Simulation summary

* Nb₂Cs₅S₄Cl₉ (Immm, orthorhombic), negative charge carriers (e⁻): HSE06 + spin-orbit coupling (remark: The electrons are so heavy that they may hop rather than move in bands, which the calculation assumes) 900 K Seebeck coefficient when doped to 1e+18 carriers per cubic centimeter -736 μV K⁻¹, 900 K Seebeck coefficient when doped to 1e+19 carriers per cubic centimeter -538 μV K⁻¹, 900 K Seebeck coefficient when doped to 1e+20 carriers per cubic centimeter -338 μV K⁻¹, 900 K Seebeck coefficient when doped to 1e+21 carriers per cubic centimeter -125 μV K⁻¹
* ScNiSi₃ (scandium nickel silicide) (Cmmm, orthorhombic), negative charge carriers (e⁻): r2SCAN + spin-orbit coupling (remark: The undoped crystal's own electrons and holes change the coefficient by 10 μV/K or more up to 10²¹ per cm³ at 300 K, up to 10²¹ at 600 K and up to 10²¹ at 900 K, and the second set's often at heavier doping and lower temperature too. Those values, of which some even have their sign reversed, hang on the overlap, and on giving electrons and holes the same relaxation time) 900 K Seebeck coefficient when doped to 1e+21 carriers per cubic centimeter 11 μV K⁻¹
* PuSeI (Pmmn, orthorhombic): r2SCAN+rVV10 minimum Pu–Se interatomic distance 2.89 Å, minimum Pu–I interatomic distance 3.10 Å
* YBiAl2O6 (Pmc21): r²SCAN net magnetic moment μ 0.00 μB/atom
* Ca-Cu compound Ca₂Cu₃ (Immm, orthorhombic): r²SCAN volume per atom 19.8 A^3/atom
* Ti3GeN (Cmcm): r²SCAN volume per atom 13.4 A^3/atom
* KLiSnCl₆ (potassium lithium tin chloride) (P-31c, trigonal): r2SCAN+rVV10 conduction-band effective mass 1.90 m_0
* Ca₂ScO₃ (calcium scandium oxide) (Immm, orthorhombic), (001)-oriented surface, 19.7 Å thick film: MS0 electronic density of states near the Fermi level (within about 0.2 eV) 0.289 states/eV per atom
* Sc-Ru-Ir compound Sc₈RuIr₂ (C2/m, monoclinic): r²SCAN Sc 3d partial density of states at the Fermi level per eV per Sc atom 1.05, Ru 4d partial density of states at the Fermi level per eV per Ru atom 0.20, Ir 5d partial density of states at the Fermi level per eV per Ir atom 0.30
* ZnSiN₂ (R-3m, rhombohedral), under 6 GPa pressure: GGA-PBEsol (remark: without LO-TO splitting) maximum zone-center phonon frequency (no LO-TO splitting) 743 cm⁻¹
* V-Ni-Pt compound V₂NiPt₈ (Immm, orthorhombic): r2SCAN + spin-orbit coupling orbital magnetic moment of vanadium with spins along the b axis 0.007 μ_B
* NaCa3Bi2H (Immm): r²SCAN lattice parameter along the a axis 4.622 Å, unit cell dimension b 4.753 Å, c-axis lattice parameter 17.02 Å, density 4.994 g/cm3, mean nearest-neighbour (NN) spacing 2.766 Å, minimum nearest-neighbour distance 2.311 Å
* pyrochlore Hg₂Sb₂O₇: r²SCAN E_hull 0.0 meV/atom, crystal binding energy relative to isolated atoms 3.53 eV/atom, density 8.94 g/cm3, heat of formation with spin-orbit effects included -1.164 eV/atom
* Al₂Ga₃InP₂As₄ (P1, triclinic): r²SCAN ΔHf -0.51 eV/atom
* SrZrO₃ (strontium zirconium oxide) (Cmcm, orthorhombic): r²SCAN density 5.41 g/cm3 [observed: SrZrO3 (Pnma): density 5.48 g/cm³]
* Te (R-3, rhombohedral), under 1.5 GPa pressure: DFT-LDA minimum optical phonon frequency ω_min at the Γ point (imaginary modes negative) 66.43 cm⁻¹
* Y₈Sb₃Te₄ (C2/m, monoclinic): r2SCAN+rVV10 ρλ product along the least favorable axis 38.5 ×10⁻¹⁶ Ω m²
* Ta-V-Bi compound Ta₂VBi (P4/nmm, tetragonal): r2SCAN+rVV10 volume per atom 20.1 A^3/atom
* PtO₇N₂ (P2₁/c, monoclinic): r2SCAN+rVV10 volume per atom 12.1 A^3/atom
* Ca-La-Pd-Zn compound CaLaPd₂Zn₂ (P-3m1, trigonal): r²SCAN Im ε_inter at ħω = 0.5 eV 65, Im ε_inter at ħω = 0.75 eV 39, Im ε_inter at ħω = 1 eV 30, Im ε_inter at ħω = 1.25 eV 25, Im ε_inter at ħω = 1.5 eV 21, Im ε_inter at ħω = 2 eV 11
* BiPoI (P3m1, trigonal): HSE calculated electronic band gap 1.14 eV
* Cs6H2BrF3 (C2/m): r2SCAN+rVV10 minimum Cs–F interatomic distance 2.92 Å, minimum Cs–H interatomic distance 3.16 Å, minimum Cs–Br interatomic distance 3.42 Å
* ScRbFr₂At₆ (Fm-3m, cubic): r2SCAN+rVV10 Rb 4p orbital occupancy per atom 6.0, Rb 4p-band center vs. VBM (occupied states) -10.39 eV, Sc 3d orbital occupancy per atom 1.6, Sc 3d-band center vs. VBM (occupied states) -1.72 eV, At 6p orbital occupancy per atom 5.5, At 6p-band center vs. VBM (occupied states) -1.22 eV
* TaI2Cl2 (Immm), Se on Cl's site: r2SCAN+rVV10 with HSE06 band edges ZPL for capture of a valence-band hole (initial charge state -1) 1.15 eV, Franck–Condon shift for hole capture at charge -1 0.37 eV, avg. phonon energy (h⁺ capture at q = -1) 16 meV, lower limit on the Huang–Rhys factor for hole capture by a center of charge -1 23.6, classical barrier ΔEb for non-radiative hole capture in the -1 charge state 0.40 eV, luminescence band maximum for radiative capture of a hole by the defect with charge -1 0.77 eV
* Hf4VC5 (R-3m): MS-PBEl electronic density of states near the Fermi level (within about 0.4 eV) 0.252 states/eV per atom
* CuSr₂O₂Br₂ (I4/mmm, tetragonal): r2SCAN+rVV10 electron density-of-states effective mass 2.3 m_0, effective density of states in the conduction band at 300 K 9e+19 cm⁻³, energy difference from the first conduction band to the next with the same spin 3.80 eV, effective mass of holes 0.59 m_0, density of states effective mass of holes 2.3 m_0, VB effective density of states at 300 K 8.8e+19 cm⁻³
* HgCN2 (I-42d): r²SCAN calculated smallest valence-to-conduction band gap at the same k-point 2.753 eV
* HoYO₄ (Cm, monoclinic): r²SCAN incompressibility 156 GPa
* HfTa₃V₆Si₂ (hafnium tantalum vanadium silicide) (P3m1, trigonal): GGA-PBEsol shear modulus 66 GPa, elastic modulus 178 GPa
* Zr4Ru7Ge6 (Im-3m): r²SCAN Im ε_inter at ħω = 3 eV 22, Im ε_inter at ħω = 5 eV 11
* Y-Ni-Ga compound YNi₂Ga₃ (P6/mmm, hexagonal): r²SCAN ε′(633 nm) 1.6, imaginary part of the dielectric constant at a wavelength of 633 nm 19
* Sr₃Ga₂As₄ (strontium gallium arsenide) (C2/c, monoclinic), +0.8% (100) biaxial strain: HSE calculated electronic band gap 1.35 eV